First-principles data

Sr$_{5}$MgS$_{6}$ (space group #12), uniaxially strained by -2.4% along [010] by HSE06 → longest distance from Mg to its first shell of neighbours 2.809 Å, mean transverse strain 0.614 %
Sr$_{2}$Ir$_{3}$AgGa$_{4}$ (space group #115) by r²SCAN → states at Fermi level with spin-orbit coupling 0.45 per eV per atom
TlHg$_{3}$Sb$_{2}$Br$_{3}$ (space group #57), Sb-121 Moessbauer spectrometry by r2SCAN+rVV10 → isomer shift against InSb (Sb) 0.23 mm/s, quadrupole coupling (Sb) -6.16 mm/s, field gradient Vzz (Sb) 14.1 ×10²¹ V/m², field gradient's asymmetry (Sb) 0.28
Mg2Au3Al (space group Cmmm) by r²SCAN → quadrupole coupling size (Al) 2.41 MHz, highest NQR line (Al) 0.718 MHz
BaYGa$_{2}$ (space group #123) by r²SCAN → permittivity at 633 nm (ε1) -2.5, permittivity at 633 nm (ε2) 25
MgGa$_{2}$GeN$_{4}$ (space group #121) by PBEsol → mean electron effective mass 0.19 m_e
Ca$_{3}$SnF$_{2}$ (space group #63), at a pressure of 1 GPa by r²SCAN → median energy of the optical transitions 2.611 eV
Ca3Ga2 (space group Immm) by r²SCAN → reflectance (450 nm) 53 %, reflectance (550 nm) 58 %, reflectance (633 nm) 56 %, reflectance (650 nm) 57 %
Ba$_{3}$CaLa$_{2}$Cu$_{6}$O$_{13}$ (space group #8) by r²SCAN → formation energy -2.06 eV/atom
PrFe$_{4}$Sb$_{12}$ (space group #204), (111) slab, top layer a half layer of Fe, then 3 Sb by r²SCAN → work function 4.28 eV
glassy Si$_{0.75}$B$_{0.25}$O$_{1.507}$N$_{0.245}$ by r2SCAN+rVV10 (remark: a learned potential made the glass) → density 2.233 g/cm³, Young's modulus 72.670 GPa, mean coordination of the cations 3.702, mean bond length 1.589 Å, formation energy -2.550 eV/atom
NbAg$_{5}$ (space group #123) by MACE-MPA-0 (machine-learned potential) → bulk modulus 95 GPa
2H-niobium diselenide by r2SCAN+rVV10 → mean linear thermal expansion at 300 K 8.8 ppm/K, mean linear thermal expansion from 300 to 1000 K 8.9 ppm/K, fully quasi harmonic thermal expansion at 300 K 9.4 ppm/K, electrons part of thermal expansion -0.3 ppm/K, mean Gruneisen parameter at 300 K 0.53, thermal pressure at 300 K 0.92 MPa/K
B4 zinc(II) oxide, defect pair of an Ag-for-Zn substitution and a Si-for-Zn substitution (AgZn–SiZn) by PBE0 → binding energy (positive if they attract) (Ag_Zn(0) + Si_Zn(+2) → Ag_Zn–Si_Zn(+2)) 0.39 eV, binding energy (positive if they attract) (Ag_Zn(-1) + Si_Zn(+2) → Ag_Zn–Si_Zn(+1)) 1.15 eV
Mg2Ni2Cu (space group P4/mbm) by r²SCAN → field gradient Vzz (Mg) 1.68 ×10²¹ V/m², field gradient's asymmetry (Mg) 0.83, quadrupole coupling size (Mg) 8.07 MHz, highest NQR line (Mg) 2.20 MHz, field gradient Vzz (Ni) -2.90 ×10²¹ V/m², field gradient's asymmetry (Ni) 0.15
Pbcn MgTe2O5(010) on Fd-3m Ge(111) by r2SCAN+rVV10 with HSE06 band edges → valence offset (film less substrate) -1.97 eV, conduction offset (film less substrate) 0.628 eV